## Cs4Cd5PdS8 in C2, start: HSE06
G0W0 from HSE06 results
minimum direct G0W0 band gap (HSE06 starting point): 3.30 eV
excess of the smallest direct quasiparticle bandgap over the fundamental one in one-shot GW from HSE06: 0.11 eV